DFT results

PtLaSr2O6 [P2_1/c, No. 14] / r2SCAN / plasma frequency 0.54 eV / rms Fermi velocity 0.74 ×10⁵ m/s / resistivity times mean free path 136 ×10⁻¹⁶ Ω m² / lowest plasma frequency 0.48 eV / highest plasma frequency 0.58 eV / resistivity times mean free path along best axis 122 ×10⁻¹⁶ Ω m²
pyrite-type PtBi2 [Pa-3] / r2SCAN+rVV10 / plasma frequency 3.35 eV / rms Fermi velocity 6.38 ×10⁵ m/s / resistivity times mean free path 29.9 ×10⁻¹⁶ Ω m²
BiAuYb [P6_3mc, No. 186] / r2SCAN+rVV10 / plasma frequency 1.76 eV / rms Fermi velocity 3.38 ×10⁵ m/s / resistivity times mean free path 57.4 ×10⁻¹⁶ Ω m² / lowest plasma frequency 1.39 eV / highest plasma frequency 1.92 eV / resistivity times mean free path along best axis 50.5 ×10⁻¹⁶ Ω m²
Al4PtRh2Ni [R-3m, No. 166] / r2SCAN / plasma frequency 4.89 eV / rms Fermi velocity 4.52 ×10⁵ m/s / resistivity times mean free path 11.8 ×10⁻¹⁶ Ω m² / lowest plasma frequency 4.52 eV / highest plasma frequency 5.07 eV / resistivity times mean free path along best axis 11.1 ×10⁻¹⁶ Ω m²